Simulation summary

r2SCAN+rVV10 predicts that Sr6N2Te3 (space group R-3c) has a strontium phonon band centre of 118 cm^-1, a nitrogen phonon band centre of 343 cm^-1 and a tellurium phonon band centre of 88 cm^-1. r²SCAN gives BaLa2Sc2O7 (space group P42/mnm) a formation energy from the elements of -3.69 eV atom⁻¹. r²SCAN gives RaTc2P2 (space group I4/mmm) an imaginary dielectric function ε2 (interband only) at 3 eV of 12 and an imaginary dielectric function ε2 (interband only) at 5 eV of 5.2. r²SCAN gives BaCuBS3 (space group C2/m) a closest B–S contact distance of 1.79 angstrom, a closest Cu–S contact distance of 2.15 angstrom and a closest Ba–S contact distance of 3.22 angstrom. r2SCAN+rVV10 gives Ir2Te2BrCl (space group #25) a bromine electric field gradient (Vzz) of -33.5 ×10²¹ V/m², an asymmetry parameter η of the Br EFG tensor of 0.22, a magnitude of the Br quadrupole coupling constant of 250 MHz, a frequency of the uppermost Br NQR line of 126 MHz, a chlorine electric field gradient (Vzz) of -15.0 ×10²¹ V/m² and an asymmetry parameter η of the Cl EFG tensor of 0.53. r²SCAN predicts that AgSe2 (space group #58) has a high-frequency edge of the phonon DOS of 288 cm^-1, a phonon band center of 116 cm^-1, a Debye temperature from the first moment of the phonon density of states of 223 K, a largest phonon band gap of 123 cm^-1, a ZPE of 21.6 meV/atom and a constant-volume specific heat capacity at 298 K of 0.272 J g⁻¹ K⁻¹. HSE06 + spin-orbit coupling predicts that magnesium indium telluride (space group #82) has an intrinsic Seebeck coefficient along the a axis at 900 K of -439 μV/K. r²SCAN gives SnTaNbO6 (space group #8) (remark: has imaginary modes; without LO-TO splitting) an ω_max(Γ) of 850 cm^-1. r²SCAN gives a gallium-on-tin substitution in RbCrSnSe4 (space group #6) (1 in 4) a lattice constant a of 6.493 angstrom, a unit-cell edge length b of 3.788 angstrom, a c of 8.578 angstrom, an average bond length at the dopant site (6 nearest neighbors) of 2.610 angstrom and a relative change in volume per atom of -1.735 %. r2SCAN shifted to the HSE06 gap predicts that Li5AgCl6 (space group #12) has an energy at which direct absorption first reaches 1 per micrometre of 6.18 eV, a calculated blueshift of the absorption onset from the bandgap of 0.94 eV, an energy at which direct absorption first reaches 10 per micrometre of 7.05 eV, a coefficient of direct absorption for 589 nm light of 0.00 per μm and a maximum theoretical PV efficiency for a 0.5-micrometer-thick absorber (direct absorption only) of 0.0 %. r2SCAN+rVV10 predicts that In2GeTe (space group #122) (at 600 K) has a median phonon MFP for thermal transport of 41 nm, a median vg of heat-carrying phonons of 1.7 km s⁻¹ and a τ_median of heat-conducting phonons of 24 ps. SevenNet-l3i5 (machine-learned potential) predicts that V2CGa MAX phase has a formation energy from the elements of -0.55 eV atom⁻¹. r²SCAN predicts that Pd4Au3Al (space group #139) has a stiffness coefficient c11 of 215 GPa, a stiffness coefficient c12 of 125 GPa, a stiffness coefficient c13 of 163 GPa, a stiffness coefficient c33 of 202 GPa, a stiffness coefficient c44 of 79.3 GPa and a stiffness coefficient c66 of 38.6 GPa. r²SCAN predicts that Bi2SeO6 (space group #68) has a low-frequency dielectric constant of 47.0. r²SCAN predicts that zinc orthovanadate (space group #15) has a formation energy relative to the convex hull of 3 meV/atom, an atomization energy per atom of 4.95 eV atom⁻¹ and a density of 4.45 g/cm³. In experiments on Zn3V2O8 (Cmce), the density is 5000 kg/m³. HSE gives a magnesium–vacancy defect pair (Mg_Ga–Va_Ga) in 3C-gallium phosphide (remark: Mg_Ga–v_Ga(-1) can rearrange into a lower defect; Mg_Ga–v_Ga can rearrange into a lower defect) a μ_spin(q = -1) of 1 μ_B.